ScTaRh2Bi2 in Pmn21
functional: r2SCAN shifted to the HSE06 gap
refractive index at 589 nm (along a): 5.41
refractive index at 589 nm (along b): 5.44
refractive index at 589 nm (along c): 5.35

monoclinic Fe2Se3S in Pm, (100)-oriented surface, top layer S, then Fe, from the bulk band edges
functional: HSE06
surface electron affinity: 4.2 eV

4H-germanium in P6_3/mmc
functional: r²SCAN
gap slope with pressure: 43.0 meV/GPa
calculated gap slope with log volume: -3.07 eV
calculated least direct gap slope with log volume: -3.07 eV
hydrostatic bulk modulus: 71.5 GPa
expt.: Ge (Fd-3m): pressure slope of the gap 51 meV/GPa; Ge (phase not stated): bulk modulus 76.8 GPa (single crystal, 73 K, from single-crystal stiffnesses)

hexagonal Y3RhIn3Ge2 in P-62m
functional: r²SCAN
resistivity times mean free path along worst axis: 39.8 ×10⁻¹⁶ Ω m²

(O2)Zn2F5 in Cmmm
functional: r²SCAN
quadrupole coupling size (O): 8.57 MHz
highest NQR line (O): 2.56 MHz

monoclinic Ba2TeO5 in C2
functional: r²SCAN
refractive indices for light polarised (along b): 1.684
refractive indices for light polarised (at θ = 24° from z and φ = 0° from x): 1.738
refractive indices for light polarised (at θ = 66° from z and φ = 180° from x): 1.755

hexagonal ScNb3O6 in P6_3/mcm
functional: HSE06
calculated band gap: 1.7 eV

Mg6CdZnO8 in P4/mmm
functional: NEVPT2
energy of Ni²⁺'s ³T2 band: 1.029 eV
energy of Ni²⁺'s ³T1(F) band: 1.77 eV
energy of Ni²⁺'s ³T1(P) band: 3.33 eV

monoclinic NiIr3Sb8 in P2/m
functional: r²SCAN
states at the Fermi level per eV per atom of its element (Ni 3d): 0.12
states at the Fermi level per eV per atom of its element (Ir 5d): 0.26
states at the Fermi level per eV per atom of its element (Sb 5s): 0.019
states at the Fermi level per eV per atom of its element (Sb 5p): 0.29

tetragonal ScGeMoO6 in P4_2nm
functional: r2SCAN+U
mean Bader charge (Sc): 2.14 e
mean Bader charge (Ge): 2.56 e
mean Bader charge (Mo): 2.70 e
mean Bader charge (O): -1.23 e

monoclinic Ba2BiSbO6 in C2/m, substitutional Zn impurity at the Bi site (Zn_Bi), 1 in 4
functional: PBEsol
substitution energy: 0.5 eV

hexagonal PrCd2 in P6/mmm
functional: r²SCAN
electrons per atom (filled shells, Pr 5d): 2.8
band centre from the Fermi level (filled shells, Pr 5d): -1.63 eV
electrons per atom (filled shells, Cd 4d): 9.9
band centre from the Fermi level (filled shells, Cd 4d): -9.02 eV